TaS2F [Imma] by SevenNet-0 (machine-learned potential) => ΔHf -1.27 eV atom⁻¹
CaGe3S4 [Pm], under biaxial strain of +2.4% in the (010) plane, other dimensions fixed by rVV10 => lowest ω_opt(Γ) (< 0 if imaginary) 37.51 cm⁻¹